Calculations on Cd(BrO3)2·2H2O (P212121) with r2SCAN+rVV10 yield a mean electron mass of 2.70 electron masses.
With DFT-LDA, we obtain for Ge8H19AlCl2N2 (P21) (remark: doubtful) a mean electron mass of 2.02 electron masses.
With r2SCAN+rVV10, we obtain for C18H13BrO2S (P21) a mean electron mass of 29.00 electron masses.
Calculations on Ga2STe2 (C2/m) (strained +3.6% in shear between [001] and [010]) with rev-vdW-DF2 yield a mean electron mass of 0.28 electron masses.
Calculations on NaCu2VSe4 (P-42m) with r2SCAN+rVV10 yield a mean electron mass of 3.10 electron masses.
With GGA-PBEsol, we obtain for Mg4BeCdTe6 (Cm) a mean electron mass of 0.16 electron masses.
Calculations on Cs4FeO4 (P21/c) with r2SCAN+U yield a mean electron mass of 30.00 electron masses.
Calculations on Li2CrO3 (C2/c) with r2SCAN+U yield a mean electron mass of 8.10 electron masses.
With AM05, we obtain for CaCdPH (R-3m) (same cell size and shape as CaZnPH) (remark: doubtful: the gap is so narrow that the bands may be inverted) a mean electron mass of 0.50 electron masses.
Calculations on AgTeO4 (P21/c) with r²SCAN yield a mean electron mass of 0.99 electron masses.
With AM05, we obtain for RbPH (P1) a mean electron mass of 0.54 electron masses.
With r²SCAN, we obtain for ordered Ga0.5Al0.5P (I-42d) a mean electron mass of 0.38 electron masses.
Calculations on C14H10FNOS (P-1) with r2SCAN+rVV10 yield a mean electron mass of 33.00 electron masses.
With r²SCAN, we obtain for RaSrGa4O8 (Imm2) a mean electron mass of 0.35 electron masses.
With r²SCAN, we obtain for AcCoH6 (R-3m) a mean electron mass of 0.69 electron masses.
With r²SCAN, we obtain for AgCuCdCl4 (Imma) a mean electron mass of 0.34 electron masses.
With SCAN, we obtain for LiAlSe2 (lithium aluminum selenide) (I-42d) (-2.4% strain along the [100] axis, no transverse cell relaxation) a mean electron mass of 0.39 electron masses.
With HSE, we obtain for CsMg3ZnPAs2 (Pmm2) a mean electron mass of 0.29 electron masses.
Calculations on ZrSn2S3Se3 (P3m1) with rVV10 yield a mean electron mass of 0.49 electron masses.
Calculations on CsNa2SbO4 (I-42m) with r²SCAN yield a mean electron mass of 0.47 electron masses.
With r2SCAN+rVV10, we obtain for Ge(SO4)2 (germanium(IV) sulfate) (C2/c) a mean electron mass of 0.97 electron masses.
With r2SCAN+rVV10, we obtain for Li2AgReCl8 (P2/m) a mean electron mass of 0.59 electron masses.
With GGA-PBEsol, we obtain for As2SiO5 (Cmc21) a mean electron mass of 0.82 electron masses.
With r2SCAN+U+rVV10, we obtain for ZnMnBr4 (R-3m) a mean electron mass of 0.82 electron masses.
With r2SCAN+rVV10, we obtain for C6H12O6 (P-1) a mean electron mass of 1.50 electron masses.
Calculations on riotintoite (Al(SO4)(OH)·3H2O) with r2SCAN+rVV10 yield a mean electron mass of 0.52 electron masses.
Calculations on BaCu2F8 (P-1) with r²SCAN yield a mean electron mass of 6.10 electron masses.
With r2SCAN+U, we obtain for CrVO3 (R-3) a mean electron mass of 6.90 electron masses.
With GGA-PBEsol, we obtain for Sr2BiPO6 (Cmc21) (same cell size and shape as Ca2BiPO6) a mean electron mass of 0.93 electron masses.
Calculations on Ta3SeI3Br4 (P3m1) with r2SCAN+rVV10 yield a mean electron mass of 2.10 electron masses.
Calculations on Cs3ThF7 (Cm) with r²SCAN yield a mean electron mass of 0.62 electron masses.
Calculations on HfTa(PO4)3 (R3c) with r²SCAN yield a mean electron mass of 3.20 electron masses.